Computed values

formula; space group; theory; result
In3GaO6; R32; MACE-MPA-0 (machine-learned potential); cell volume V (hexagonal axes, 60 atoms) 742.2 Å³
BaV2O6·H2O; P212121; r2SCAN; unit-cell volume (48 atoms) 657.6 Å³
ZnCrF6; R-3; r2SCAN+rVV10; "unit cell volume (hexagonal axes) 274.8 Å³; number of formula units Z 3; volume per atom 11.45 Å³"
MoPt; P4/mmm; r2SCAN+rVV10; cell volume (2 atoms) 30.03 Å³
rock salt indium mononitride; -; PET-MAD-S 1.6 (machine-learned potential); "cell volume V (8 atoms) 100.7 Å³; volume per atom 12.59 Å³"
Cs2PbUS4; P2/m; r2SCAN+rVV10; "volume of the conventional unit cell 245.9 Å³; number of formula units Z 1; volume per atom 30.74 Å³"
LiCuHf4S8; F-43m; PBE; unit-cell volume (56 atoms) 1144 Å³
Ba3Cr2NpO9; P-3m1; r2SCAN+U; "cell volume 204.0 Å³; number of atoms in the cell 15"
B13N2; R-3m; r2SCAN; "unit cell volume (hexagonal axes) 322.3 Å³; number of formula units Z 3; volume per atom 7.162 Å³"
Sr3Mg4Y; P4/mmm; PBEsol+U; unit cell volume (8 atoms) 262.0 Å³
scheelite-type barium molybdate(VI); -; B3LYP; "cell volume (24 atoms) 418.3 Å³; volume per atom 17.43 Å³"
SrLaAg2Sn2; P-3m1; PBEsol; "unit cell volume (Z = 1) 159.1 Å³; volume per atom 26.51 Å³"
Fe3Cr2O6; P-1; r2SCAN+U; unit-cell volume (Z = 1) 114.4 Å³
LuMoN2; R-3m; PET-OMAD-S (machine-learned potential); "unit cell volume (hexagonal axes) 130.9 Å³; number of atoms in the cell 12"
Nd3Sc2Ge3; P6_3/mcm; PBEsol; "unit-cell volume 381.9 Å³; number of formula units Z 2"
RhTeCl; C2/m; r2SCAN+rVV10; "unit cell volume 279.3 Å³; number of atoms in the cell 12"
LaRh2SbAs; P4/nmm; PET-OMat-S (machine-learned potential); unit cell volume (10 atoms) 205.3 Å³
Rb4TiVF10; C2/m; PBEsol; "unit cell volume 584.2 Å³; number of atoms in the cell 32"
strontium nitride iodide; R-3m; PET-OMat-S (machine-learned potential); "cell volume (hexagonal axes) 330.2 Å³; number of formula units Z 3"
In4GaAlN6; Cm; r2SCAN; "cell volume V 332.2 Å³; number of formula units Z 2"
Al4PAs3; Amm2; MACE-MPA-0 (machine-learned potential); "cell volume V 362.5 Å³; number of formula units Z 2"
cubanite (CuFe2S3); Pnma; revTPSS; "conventional cell volume 426.0 Å³; number of atoms in the cell 24"
zinc orthosilicate-II; -; r2SCAN; conventional cell volume (28 atoms) 316.7 Å³
NaLi2NpCl6; R3; r2SCAN; volume of the unit cell (hexagonal axes, 30 atoms) 714.9 Å³